Computed values

crystal & space group & system & method & result & lab value \\
\hline
RbNaCd2P2 (rubidium sodium cadmium phosphide) & P4mm, no. 99 & - & r2SCAN meta-GGA & ρ_calc 4.182 g/cc; average nearest-neighbor distance ⟨dNN⟩ 2.905 angstrom; unit-cell parameter a 4.392 angstrom; unit cell dimension c 8.135 angstrom; average Cd-site bond length (4 nearest neighbors) 2.720 angstrom & - \\
Sr2Cu2TiSe5 (strontium copper titanium selenide) & C2/m, no. 12 & - & r2SCAN meta-GGA & ρ_calc 5.407 g/cc; average nearest-neighbor distance ⟨dNN⟩ 2.547 angstrom; unit-cell parameter a 13.42 angstrom; lattice parameter b 3.987 angstrom; unit cell dimension c 9.525 angstrom; interaxial angle β in the conventional cell 116.1 ° & - \\
intermetallic Sc2CoAg & P4/mmm, no. 123 & - & r2SCAN meta-GGA & ρ_calc 6.00 g/cc & - \\
CdHfO3 & Pnma & - & r2SCAN meta-GGA & ρ_calc 9.06 g/cc; energy relative to competing phases 20 meV/atom; cohesive energy per atom 5.97 eV/atom & - \\
KMn2H7 (potassium manganese hydride) & Cmmm, no. 65 & - & r2SCAN meta-GGA & ρ_calc 2.770 g/cc; average nearest-neighbor distance ⟨dNN⟩ 1.841 angstrom; unit-cell parameter a 5.271 angstrom; lattice parameter b 9.763 angstrom; unit cell dimension c 3.635 angstrom; avg. 1NN shell distance (H site) 1.789 angstrom & - \\
KCo3Ru4O12 (potassium cobalt ruthenium oxide) & P-1, no. 2 & - & r2SCAN meta-GGA & ρ_calc 5.45 g/cc; cohesive energy per atom 4.89 eV/atom & - \\
CsCl-type cobalt monosilicide & - & -0.5% [001] uniaxial strain & GGA-PBEsol & ρ_calc 6.918 g/cc; average nearest-neighbor distance ⟨dNN⟩ 2.385 angstrom; minimum first-shell distance around Si 2.385 angstrom; longest Si bond length in the first coordination shell 2.385 angstrom; strain averaged over the two transverse directions 0.277 % & unstrained CoSi (cubic, P213): density = 6.6 g/cm³ \\
LaRh3Zn2 & P6/mmm & - & r2SCAN meta-GGA & ρ_calc 9.27 g/cc; energy relative to competing phases 14 meV/atom; electronic DOS g(EF) 0.50 per eV per atom & - \\
beryllium silicon nitride & R-3m, no. 166 & - & r2SCAN meta-GGA & ρ_calc 3.89 g/cc; energy relative to competing phases 555 meV/atom; cohesive energy per atom 5.36 eV/atom & BeSiN2 (wurtzite, P63mc): density = 3.24 g/cm³ (calculated from lattice parameters, X-ray) \\
Ba2Ag2Se3 (barium silver selenide) & C2/m, no. 12 & - & r²SCAN+rVV10 & ρ_calc 6.21 g/cc; energy relative to competing phases 52 meV/atom; cohesive energy per atom 4.08 eV/atom & - \\
alpha-zinc diphosphide & P43212, no. 96 & - & r2SCAN meta-GGA & ρ_calc 3.59 g/cc; energy relative to competing phases -122 meV/atom; cohesive energy per atom 3.08 eV/atom & density = 3.51 g/cm³ (tetragonal) \\
lutetium(III) selenide & R-3c, no. 167 & - & r2SCAN meta-GGA & ρ_calc 7.210 g/cc; average nearest-neighbor distance ⟨dNN⟩ 2.772 angstrom; unit-cell parameter a 7.005 angstrom; unit cell dimension c 19.08 angstrom; average Lu-site bond length (6 nearest neighbors) 2.805 angstrom & - \\